{"compound": "AlAsO4", "space_group": "I-4", "method": "r²SCAN", "isotropic shear modulus μ (Hill approximation) [GPa]": 18.37, "Young's modulus (Voigt–Reuss–Hill average) [GPa]": 43.28, "stiffness matrix element C11 [GPa]": 58.15, "stiffness matrix element C12 [GPa]": -14.11, "stiffness matrix element C13 [GPa]": 17.47}
{"compound": "V5Ru4Ir", "space_group": "P4/mmm", "method": "PET-OMat-S (machine-learned potential)", "isotropic shear modulus μ (Hill approximation) [GPa]": 79.20, "Young's modulus (Voigt–Reuss–Hill average) [GPa]": 213.5, "stiffness matrix element C11 [GPa]": 356.4, "stiffness matrix element C12 [GPa]": 147.7, "stiffness matrix element C13 [GPa]": 200.4, "stiffness matrix element C33 [GPa]": 296.2}